Computed values

With r2SCAN+rVV10, we obtain for the epitaxial SrZr0.75Ti0.25O3/Ge (001) interface, with 6 added O atoms (remark: it rests on a soft mode; an idealized interface; not checked against measurements) a relaxed-ion inverse interface capacitance of 6.4 m²/F and a ΔEOT (relaxed ions) of 2.2 angstrom.

With r2SCAN+rVV10, we obtain for the SrZrO3 (010) [Pnma]/MoN (10-10) [P6_3mc] interface (remark: it rests on a soft mode; an idealized interface; this method failed its lab check) a relaxed-ion inverse interface capacitance of 1.2 m²/F and a ΔEOT (relaxed ions) of 0.4 angstrom.

With r2SCAN+rVV10, we obtain for Fm-3m CaF2(110) on Fm-3m TiN(100) (remark: an idealized interface; this method failed its lab check) a relaxed-ion inverse interface capacitance of -1.1 m²/F and a ΔEOT (relaxed ions) of -0.4 angstrom.